| crystal | symmetry | functional | reflectance trough wavelength [nm] | reflectance R(λ_dip) [%] |
|---|---|---|---|---|
| SiAsPo3 | R-3 | r2SCAN+rVV10 | 700 | 57 |